Simulation summary

BiSc(PO4)2 (space group P-3m1, no. 164) by r2SCAN → elastic stiffness constant C11 212 GPa, elastic stiffness constant C12 115 GPa, elastic stiffness constant C13 75.4 GPa, elastic stiffness constant C33 181 GPa, elastic stiffness constant C44 56.5 GPa, elastic stiffness constant C14 31.5 GPa
Al(IO3)3 (space group P6_3, no. 173) by r2SCAN → elastic stiffness constant C11 92.2 GPa, elastic stiffness constant C12 20.4 GPa, elastic stiffness constant C13 31.0 GPa, elastic stiffness constant C33 38.5 GPa, elastic stiffness constant C44 27.5 GPa
BaSrAg2As2 (space group P-3m1, no. 164) by r²SCAN+rVV10 → elastic stiffness constant C11 129 GPa, elastic stiffness constant C12 42.1 GPa, elastic stiffness constant C13 28.3 GPa, elastic stiffness constant C33 71.8 GPa, elastic stiffness constant C44 32.3 GPa, elastic stiffness constant C14 4.8 GPa
FeNi6Au (space group P4/mmm, no. 123) by r2SCAN → elastic stiffness constant C11 277 GPa, elastic stiffness constant C12 172 GPa, elastic stiffness constant C13 163 GPa, elastic stiffness constant C33 280 GPa, elastic stiffness constant C44 114 GPa, elastic stiffness constant C66 134 GPa
Ti4Mo2Al3 (space group C2/m) by r2SCAN → elastic stiffness constant C11 199 GPa, elastic stiffness constant C12 122 GPa, elastic stiffness constant C13 86.4 GPa, elastic stiffness constant C22 201 GPa, elastic stiffness constant C23 109 GPa, elastic stiffness constant C33 232 GPa
Bi2MnRhO8 (space group Cmmm) by r2SCAN → elastic stiffness constant C11 381 GPa, elastic stiffness constant C12 19.1 GPa, elastic stiffness constant C13 167 GPa, elastic stiffness constant C22 340 GPa, elastic stiffness constant C23 94.2 GPa, elastic stiffness constant C33 357 GPa
Ta5Nb (space group Cmmm, no. 65) by r2SCAN → elastic stiffness constant C11 284 GPa, elastic stiffness constant C12 150 GPa, elastic stiffness constant C13 162 GPa, elastic stiffness constant C22 283 GPa, elastic stiffness constant C23 159 GPa, elastic stiffness constant C33 273 GPa
Sc2Se3 (space group R-3m, no. 166) by r²SCAN+rVV10 (remark: elastically unstable) → elastic stiffness constant C11 99.4 GPa, elastic stiffness constant C12 24.1 GPa, elastic stiffness constant C13 8.2 GPa, elastic stiffness constant C33 34.6 GPa, elastic stiffness constant C44 -5.8 GPa, elastic stiffness constant C14 -0.2 GPa
SrSiO3 (space group Pm-3m) by r2SCAN → elastic stiffness constant C11 354 GPa, elastic stiffness constant C12 167 GPa, elastic stiffness constant C44 239 GPa
SrFeF6 (space group P-1, no. 2) by r²SCAN+U → elastic stiffness constant C45 -2.0 GPa, elastic stiffness constant C46 9.8 GPa, elastic stiffness constant C56 12.2 GPa
C16H12CoN2O4 (space group Cc, no. 9) by r²SCAN+rVV10 → elastic stiffness constant C11 15.9 GPa, elastic stiffness constant C12 17.4 GPa, elastic stiffness constant C13 21.0 GPa, elastic stiffness constant C22 28.8 GPa, elastic stiffness constant C23 30.0 GPa, elastic stiffness constant C33 85.3 GPa
Y2ZnSi (space group P2_1/m, no. 11) by r2SCAN → elastic stiffness constant C11 145 GPa, elastic stiffness constant C12 38.1 GPa, elastic stiffness constant C13 50.2 GPa, elastic stiffness constant C22 151 GPa, elastic stiffness constant C23 48.7 GPa, elastic stiffness constant C33 119 GPa